DFT results

According to r2SCAN meta-GGA, As2 Nb1 P4 Ta5 (P1, No. 1) has a volume of the unit cell (12 atoms) of 195.6 Å³ and a volume per atom of 16.30 Å³. At the r2SCAN+U+rVV10 level, the sodium iron oxide Na2Fe3O6 (C2/m, No. 12) shows a volume of the conventional unit cell (22 atoms) of 249.3 Å³. At the r2SCAN meta-GGA level, Sr2AgGa5 (Cmcm) shows a volume of the conventional unit cell of 716.8 Å³, a number of atoms in the cell of 32 and a volume per atom of 22.40 Å³. According to PET-OMAD-S+D3(BJ) (machine-learned potential), cubic CdSe (F-43m, No. 216) has a conventional cell volume of 218.1 Å³ and a number of formula units Z of 4.